When Ag2S [P4/nmm, no. 129] is calculated with DFT (r2SCAN), the powder d is 0.00 pm/V and the largest d with pump and harmonic polarised alike is 0.00 pm/V.
We ran DFT (r2SCAN) on SnMgSr2O5 [Cmc2_1, no. 36] and found that its powder d is 1.45 pm/V, its largest d with pump and harmonic polarised alike is 2.48 pm/V and its Miller ratio is 0.080 pm/V.
When CaMg3Si4O12 [C2] is calculated with DFT (r2SCAN), the powder d is 0.24 pm/V, the largest d with pump and harmonic polarised alike is 0.36 pm/V and the Miller ratio is 0.043 pm/V.
We ran DFT (r2SCAN) on beta1-ThK2F6 and found that its powder d is 0.29 pm/V, its largest d with pump and harmonic polarised alike is 0.42 pm/V and its Miller ratio is 0.145 pm/V.
We ran DFT (r2SCAN) on AlMg2AgSe4 [I-42m, no. 121] and found that its powder d is 4.20 pm/V, its largest d with pump and harmonic polarised alike is 5.74 pm/V and its Miller ratio is 0.063 pm/V.
When Ga3Li4Si3O12Cl [P-43n, no. 218] is calculated with DFT (r2SCAN), the powder d is 0.54 pm/V, the largest d with pump and harmonic polarised alike is 0.74 pm/V, the refractive index is 1.586 and the Miller ratio is 0.155 pm/V.
We ran DFT (r2SCAN) on AlSbSe3 [Cmc21] and found that its powder d is 25.2 pm/V, its largest d with pump and harmonic polarised alike is 35.6 pm/V and its Miller ratio is 0.065 pm/V.
We ran DFT (r2SCAN) on CdAg2SiTeS3 [Cm, no. 8] and found that its powder d is 21.1 pm/V, its largest d with pump and harmonic polarised alike is 48.0 pm/V and its Miller ratio is 0.115 pm/V.